First-principles data

HSE06 run on Ba2CuPO (P21/m) finished: calculated least direct gap = 1.33 eV, calculated band gap with spin-orbit coupling = 1.33 eV
r²SCAN run on BaMgZnSi2 (I-4m2) finished: field gradient Vzz (Ba) = 7.76 ×10²¹ V/m², field gradient's asymmetry (Ba) = 0.00, quadrupole coupling size (Ba) = 44.3 MHz, highest NQR line (Ba) = 22.1 MHz, field gradient Vzz (Mg) = -0.59 ×10²¹ V/m², field gradient's asymmetry (Mg) = 0.00